Calculated properties

With r2SCAN, we obtain for CuZn$_{2}$O$_{3}$ in Imm2, orthorhombic a calculated smallest valence-to-conduction band separation at the same k-point of 0.98 eV.

Calculations on gamma-Sr$_{2}$GeSe$_{4}$ with r2SCAN yield a lowest Γ-point phonon frequency excluding acoustic modes (imaginary reported as negative) of 32.21 cm-1, a mean high-frequency relative permittivity of 5.408 and a mean long-wavelength refractive index of 2.325.

Calculations on ScZr$_{2}$In in I4/mmm, tetragonal with r2SCAN yield a Sc 3d PDOS at E$_{F}$ (states/eV/Sc atom) of 0.47, a Zr 4d PDOS at E$_{F}$ (states/eV/Zr atom) of 0.92, an In 5s PDOS at E$_{F}$ (states/eV/In atom) of 0.020 and an In 5p PDOS at E$_{F}$ (states/eV/In atom) of 0.35.

Calculations on a neutral Zr monovacancy (site 2 of 2) in Hf$_{2}$Zr$_{2}$MoC$_{5}$ in R3m, rhombohedral (supercell size: 30 atoms) with MS-B86bl yield a near-Fermi-level density of states (DOS, window half-width ≈ 0.4 eV) of 0.389 states/eV per atom.

Calculations on BaCuBiS$_{3}$ in P2$_{1}$/m, monoclinic (-0.75% [010] uniaxial strain) with GW (G0W0@r2SCAN) yield a calculated E$_{g}$ of 1.5 eV.

With PBEsol, we obtain for a neutral Pd monovacancy in La$_{3}$PdGe$_{3}$ in Imm2, orthorhombic (relative to the pure elements, supercell of 35 atoms) a defect formation enthalpy ΔH$_{f}$ of 1.8 eV.

With r2SCAN, we obtain for La2US5 in Pnma a hole effective density of states (Nv) at room temperature of 5.9e+19 per cm³, a VB1–VB2 splitting in the spin channel of the VBM of 0.00 eV and an energy separation between the spin-up and spin-down valence-band maxima of 1.01 eV.

With r2SCAN, we obtain for CaB$_{2}$C$_{6}$ in Fmm2, orthorhombic (temperature: 600 K) a cubic force at classical thermal amplitudes (% of harmonic) of 13, a percentage contribution of four-phonon processes to the scattering of heat-carrying phonons of 9 and an off-diagonal contribution to lattice thermal conductivity in percent of 2.

Calculations on HfAu in P4/nmm, tetragonal with r2SCAN yield a ΔH$_{f}$ of -0.6 eV per atom.

With HSE06, we obtain for a defect pair of a Ga monovacancy and Be replacing Ga in wurtzite gallium nitride (remark: Be_Ga–v_Ga(0) can rearrange into a lower defect; Be_Ga–v_Ga can rearrange into a lower defect; another spin is within 0.1 eV) a spin magnetic moment in the 0 charge state of 0 μB.

Calculations on N replacing Se in In$_{2}$Se$_{2}$S in I4$_{1}$md, tetragonal with r2SCAN+rVV10 with HSE06 band edges yield a PL FWHM (300 K, hole capture, initial charge -1) of 0.42 eV.

With r2SCAN, we obtain for Ba2SrSeO6 in Fm-3m a d$_{NN}$(Se–O) of 1.81 Å, a d$_{NN}$(Sr–O) of 2.38 Å and a d$_{NN}$(Ba–O) of 2.98 Å.

With r2SCAN, we obtain for the (103) surface of lanthanum oxytelluride (La$_{2}$O$_{2}$Te) in I4/mmm, tetragonal (O termination above La$_{2}$Te) an E − E$_{VBM}$ of occupied surface states of 0.58 eV and a direction-averaged surface stress (tensile positive) of 1.4 N/m.

Calculations on InB$_{4}$PSb$_{4}$ in I$\bar{4}$, tetragonal with r2SCAN yield a lattice constant a of 8.440 Å, a unit-cell parameter c of 5.363 Å, a ρ$_{calc}$ of 5.877 g/cc, a mean nearest-neighbor separation of 2.202 Å and a mean separation ⟨d⟩ between antimony and its 3 closest neighbors of 2.330 Å.

With PBEsol, we obtain for LuCo$_{2}$BGe in I4mm, tetragonal an elastic modulus C$_{33}$ of 217.7 GPa, an elastic modulus C$_{44}$ of 126.7 GPa, a directionally averaged bare plasma frequency of 4.841 eV, an in-plane Drude plasma frequency of 3.919 eV, a Drude plasma frequency for light polarized along c of 6.291 eV and a ρ$_{0λ}$ averaged over transport directions of 11.24 10⁻¹⁶ Ω m².

With HSE06, we obtain for Cr on Zn's site in CdZn2S3 in Cc (site 4a at 0.0 0.25 0.5) a (0/1+) donor level above the valence band of 0.81 eV, a (0/1+) donor level below the conduction band of 2.01 eV, a (1-/0) acceptor level above the valence band of 2.72 eV and a (1-/0) acceptor level below the conduction band of 0.09 eV.